Calculated properties

Formula & Space group & Case & Method & Remark & Result \\
\hline
PtTeSe/Sb$_{2}$Te$_{2}$Se bilayer & - & - & r2SCAN+rVV10 & - & interface binding energy 15.8 meV/Å²; d$_{interlayer}$ 3.43 Å; interface dipole (ID) 0.221 eV \\
In$_{8}$O$_{8}$Pt & Fm-3m, #225 & - & DFT (r2SCAN) & - & minimum In–O interatomic distance 2.07 Å; minimum Pt–In interatomic distance 2.62 Å \\
Co3Pt4Ni & I4/mmm & (100) surface, 9.4 Å film & HISS & - & work function 4.7 eV \\
AgPS3 & P42/mnm & - & r2SCAN+rVV10 & - & second-order elastic constant C$_{11}$ 20.6 GPa; second-order elastic constant C$_{12}$ 12.0 GPa; second-order elastic constant C$_{13}$ 28.2 GPa; second-order elastic constant C$_{33}$ 83.2 GPa; second-order elastic constant C$_{44}$ 0.7 GPa; second-order elastic constant C$_{66}$ 6.1 GPa \\
Ruddlesden-Popper Ba$_{3}$S$_{7}$Zr$_{2}$ & P4$_{2}$/mnm, #136 & evaluated at temperature T = 300 K & r2SCAN+rVV10 & - & median heat-carrier MFP 2.5 nm; median group velocity of heat-carrying phonons 2.1 km s⁻¹; median phonon scattering time for heat-carrying modes 0.81 ps \\
Hf$_{0.6}$Y$_{0.4}$O$_{1.8}$ on 4H-SiC & - & - & r2SCAN with hybrid band edges & a learned potential made the glass & valence band offset (hole barrier) 2.462 eV \\
GeS$_{3}$Se$_{3}$Zr$_{2}$ & P3m1, #156 & (10-10)-plane biaxial strain: +0.75% & hybrid DFT (HSE06) & - & calculated E$_{g}$ (direct) 1.448 eV \\
AsCsPbS$_{4}$ & P2$_{1}$, #4 & - & r2SCAN+rVV10 & - & main component V$_{zz}$ of the EFG tensor at Cs 5.56 ×10²¹ V/m²; EFG asymmetry (Cs) 0.77; magnitude of C$_{Q}$(Cs) 0.461 MHz; highest zero-field quadrupole resonance frequency of the Cs nuclei 0.093 MHz; main component V$_{zz}$ of the EFG tensor at Pb 9.67 ×10²¹ V/m²; EFG asymmetry (Pb) 0.38 \\
Pb7Ni8GaI8O48 & P1 & - & hybrid DFT (HSE06) & the magnetic order is undecided & magnetization M 0.1 μB per atom \\
Hf2ZrFe9 & R-3m & - & DFT (r2SCAN) & - & cell volume per atom 14 Å^3/atom \\
Ga$_{0.9}$Sr$_{0.1}$O$_{1.45}$ on GaN & - & - & r2SCAN with hybrid band edges & a learned potential made the glass & valence band offset (hole barrier) 1.127 eV \\
As$_{2}$KTa & I-42d, #122 & (001)-plane biaxial strain: +0.8% & DFT (r2SCAN) & - & energy relative to the unstrained structure 0.445 meV atom⁻¹; mean in-plane normal stress in the tension-positive convention 0.266 GPa \\
Li$_{2}$S$_{3}$Sn & Cmc2$_{1}$, #36 & - & MACE-MPA-0+D3(BJ) (machine-learned potential) & - & G$_{Hill}$ 15.46 GPa; Hill-averaged Young's modulus 40.69 GPa; maximum phonon frequency at Γ (simulation cell) 408.4 cm-1; Poisson's ratio (Voigt–Reuss–Hill average) 0.316; speed of sound (longitudinal, polycrystalline) 4.395 km s⁻¹; polycrystalline shear wave velocity 2.279 km s⁻¹ \\
As$_{5}$BiY$_{6}$ & C2/m, #12 & - & r2SCAN+rVV10 & - & bulk modulus B$_{0}$ 78 GPa \\
minrecordite C$_{2}$CaO$_{6}$Zn & - & $\mathrm{F_{O}}$, under the most favorable growth conditions for the defect & r2SCAN with HSE06 band edges & - & defect formation enthalpy with the Fermi energy at midgap 2.12 eV \\
Pd$_{2}$Pt$_{2}$Rh & R-3m, #166 & - & DFT (r2SCAN) & - & mean atoms-in-molecules (AIM) basin volume for Rh 13.7 Å³; mean atoms-in-molecules (AIM) basin volume for Pd 14.7 Å³; mean atoms-in-molecules (AIM) basin volume for Pt 15.9 Å³ \\